Calculated properties

Crystal & Symmetry & Functional & abs(m_spin) on Cr (SOC) [μB] & abs(m_spin) on Se (SOC) [μB] & Total spin moment M_spin with spin–orbit coupling (SOC) [μB per formula unit] \\
\hline
Cr3SeI4Cl3 & P3m1 & r2SCAN+U+rVV10 & 2.95 & 0.23 & 9.03 \\